Computed values

- LaY3Al8 [R3m]: r²SCAN N(EF) 0.67 per eV per atom
- YAu3 [Pmmn]: r²SCAN R at λ = 450 nm 48 %, R at λ = 550 nm 60 %, R at λ = 633 nm 65 %, R at λ = 650 nm 64 %
- amorphous C79Si21 at 2.554 g/cm³: r²SCAN+rVV10 (remark: a learned potential made the glass) Young's modulus of elasticity 247 GPa, average atomic coordination 3.42, average bond distance 1.667 Å, energy of formation from the elements 0.530 eV/atom, pressure 0.58 GPa
- Ba2Ga5Ge3 [Ibam, no. 72]: r²SCAN formation energy -0.43 eV/atom
- Ni5GaSe8 [I-4m2, no. 119], neutral vacant Se site (next to 4 Ni), 28-atom supercell, referenced to the pure elements: MACE-MPA-0 (machine-learned potential) energy of formation 1.59 eV
- CsVO3 [Pbcm, no. 57], free carriers (electrons): HSE06 + SOC (remark: The electrons are so heavy that they may hop rather than move in bands, which the calculation assumes) maximum S²σ/τ at 300 K 12 ×10¹⁰ W/(m K² s), maximum S²σ/τ at 600 K 18 ×10¹⁰ W/(m K² s), maximum S²σ/τ at 900 K 19 ×10¹⁰ W/(m K² s)
- TiVO4 [P1, no. 1]: r²SCAN+U Curie point Tc 32 K, T_MFA 75 K, Weiss temperature θW 75 K, spin wave (SW) bandwidth WSW 75 meV
- cubic CuBr (110) covered by cubic InP (110): r²SCAN+rVV10 ideal work of separation 1.05 J/m², closest approach of atoms across the junction 2.17 Å, interface dipole energy -0.22 eV